BaCrS2 in P4/nmm, #129 / r²SCAN+rVV10 / unit cell volume (8 atoms): 191.6 Å³
ScGa2AlN4 in Pmm2, #25 / PET-OMat-S (machine-learned potential) / unit cell volume: 97.41 Å³ / number of formula units Z: 1 / volume per atom: 12.18 Å³
GeMoO4 in Cc, #9 / r2SCAN / unit cell volume (96 atoms): 976.3 Å³
LiEuPSe4 in Ama2, #40 / vdW-DF3-opt2 / unit cell volume: 691.6 Å³ / number of atoms in the cell: 28
Sc2S2Se in Immm / PBEsol / unit cell volume: 220.1 Å³ / number of atoms in the cell: 10
La2NiSn in Pnma, #62 / PBEsol / unit cell volume: 429.3 Å³ / number of formula units Z: 4
TiTaSe in P4/nmm, #129 / BEEF-vdW / unit cell volume (6 atoms): 115.6 Å³ / volume per atom: 19.27 Å³
HAlO2 in Pmn21 / PBEsol / unit cell volume: 55.98 Å³ / number of atoms in the cell: 8 / volume per atom: 6.998 Å³
lithium carbodiimide (Li2CN2) in I4/mmm, #139 / r2SCAN / unit cell volume: 116.4 Å³ / number of formula units Z: 2 / volume per atom: 11.64 Å³
NdBi(PO4)2 in I-4m2, #119 / r2SCAN / unit cell volume (24 atoms): 314.4 Å³ / volume per atom: 13.10 Å³
Sn5C2Ge3 in I-4m2 / PBEsol / unit cell volume: 456.8 Å³ / number of atoms in the cell: 20 / volume per atom: 22.84 Å³
IrCu in P4/mmm, #123 / PW91 / unit cell volume: 26.94 Å³ / number of formula units Z: 1 / volume per atom: 13.47 Å³